1. ScFe4In [F-43m]: DFT (r2SCAN) elastic constant (C11) 171 GPa, elastic constant (C12) 77.3 GPa, elastic constant (C44) 82.3 GPa
2. BaIn2O4 [P21/m]: r2SCAN+D3(BJ) (remark: doubtful: it includes the strain energy of another functional's geometry) energy of formation -2.21 eV/atom
3. NiCuZn [C2/c]: DFT (r2SCAN) plasma frequency 6.39 eV, rms Fermi velocity 6.84 ×10⁵ m/s, resistivity times mean free path 8.49 ×10⁻¹⁶ Ω m², lowest plasma frequency 5.43 eV, highest plasma frequency 6.84 eV, resistivity times mean free path along best axis 7.43 ×10⁻¹⁶ Ω m²
4. Pna21 LiB3O5(100) on P63mc AlN(11-20): r2SCAN+rVV10 work of separation 1.74 J/m², shortest distance across 1.47 Å, interface dipole 0.21 eV
5. WC-type tantalum(III) nitride: r2SCAN + SOC (remark: The undoped crystal's own electrons and holes change the coefficient by 10 μV/K or more up to 10¹⁹ per cm³ at 300 K, up to 10²⁰ at 600 K and up to 10²⁰ at 900 K, and the second set's often at heavier doping and lower temperature too. Those values hang on the overlap, and on giving electrons and holes the same relaxation time. r2SCAN can close a real gap. HSE06 gives these bands no gap) undoped Seebeck coefficient (a, 300 K) 7 μV/K, undoped Seebeck coefficient (a, 600 K) 29 μV/K, undoped Seebeck coefficient (a, 900 K) 46 μV/K, undoped Seebeck coefficient (c, 300 K) 36 μV/K, undoped Seebeck coefficient (c, 600 K) 57 μV/K, undoped Seebeck coefficient (c, 900 K) 66 μV/K
6. DyPdGe [Imm2]: DFT (r2SCAN) (remark: 4f moments left out) net moment 0.00 μB/atom
7. β-iron disilicide: DFT (r2SCAN) longitudinal speed of sound 8.75 km/s, transverse speed of sound 5.40 km/s, Debye temperature 770 K; vs measured: Debye temperature 640 K (β)
8. CaAu3InAl [C2/c]: DFT (r2SCAN) volume 21.7 Å³/atom
9. BiTe2 [C2/m]: DFT-LDA density of states within about 0.2 eV of the Fermi level 0.453 states/eV per atom
10. Sc2Pt4GaAl [P-3m1], (10-11) surface, ending in half a plane of Al over Sc: DFT (r2SCAN) surface energy 1.65 J/m2
11. Be3Zn2Se5 [R3m], on the lattice of Be3Zn2S5: DFT (r2SCAN) lowest optical phonon at the zone centre (negative if imaginary) 26.83 cm⁻¹, mean electronic relative permittivity 6.067, long-wavelength refractive index (mean over directions) 2.463, birefringence (extraordinary less ordinary index) 0.033
12. Zr3PtS6Se2 [P3m1], -3% biaxial strain in the (0001) plane: HSE06+D3 computed band gap 0.73 eV
13. CaMg3SiN4 [I41/a], Li on Ca's site, in the growth that favours it most: r2SCAN with HSE06 band edges (remark: further charges may be stable) formation energy with Fermi level in mid gap 0.83 eV
14. rhombohedral double perovskite Ba2BiSbO6, antisite bismuth on the barium sublattice (Bi_{Ba}): r2SCAN with HSE06 band edges (remark: further charges may be stable) zero phonon line (hole capture at charge 0) 1.96 eV, relaxation energy (hole capture at charge 0) 1.44 eV, mean phonon energy (hole capture at charge 0) 32 meV, lower bound on the Huang Rhys factor (hole capture at charge 0) 45.8, classical barrier to nonradiative capture (hole capture at charge 0) 0.05 eV
15. CsPuVI6 [P312]: r2SCAN+U mean Bader charge (Cs) 0.86 e, mean Bader charge (Pu) 1.80 e, mean Bader charge (V) 1.25 e, mean Bader charge (I) -0.65 e
16. Mg2CuAg [Fm-3m]: DFT (r2SCAN) energy of formation -0.12 eV/atom
17. BeZnSi2As4 [I-4], phosphorus replacing silicon (P_{Si}), site 2d at 0 0.5 0.75: r2SCAN with HSE06 band edges unpaired electrons (charge +1) 0.00, unpaired electrons (charge 0) 1, unpaired electrons (charge -1) 0.00
18. lead(II) zirconate [Amm2], (100) surface plane, top layer a half layer of PbO, then ZrO2, from the bulk band edges: hybrid DFT (HSE06) surface ionization energy 6.25 eV
19. LaMnSbO6 [P-31c], temperature: 300: Boltzmann equation in r2SCAN mean width of the phonons, as a share of their frequency, at 300 K by the Boltzmann equation in r2SCAN 1.03 %, share of the lattice thermal conductivity that is tunnelling between modes at 300 K by the Boltzmann equation in r2SCAN 4.26 %
20. PdNi2 [Fmmm]: PET-OMat-S (machine-learned potential) highest zone-centre vibration of the computed cell 270.3 cm⁻¹
21. LaNiPdGe2 [I-4m2]: DFT (r2SCAN) mean interband ε2 from 800 to 2500 nm 21
22. I-42d CuAlS2(101) on Cm ScAl3N4(010) [wurtzite (11-20)]: r2SCAN+rVV10 work of separation 1.35 J/m², shortest distance across 1.85 Å, interface dipole 1.71 eV
23. Y11Ag4In9 [Cmmm]: r2SCAN, with independent particles film's extinction coefficient k at 365 nm 2.72, film's refractive index n at 365 nm 1.94
24. Ba(PF6)F [P-1], fluorine vacancy (V_{F}), site 2i at 0.28 0.59 0.59: r2SCAN with HSE06 band edges zero phonon line (hole capture at charge -1) 4.86 eV, relaxation energy (hole capture at charge -1) 2.71 eV, mean phonon energy (hole capture at charge -1) 53 meV, lower bound on the Huang Rhys factor (hole capture at charge -1) 51.1, classical barrier to nonradiative capture (hole capture at charge -1) 0.43 eV, emission peak if radiative (hole capture at charge -1) 2.15 eV